Computed values

Within a constant relaxation time in LDA with spin-orbit coupling, Li$_{4}$CeSn$_{2}$ (R$\bar{3}$m) (temperature: 300) is found to have a Seebeck coefficient without doping at 300 K of 253 μV/K.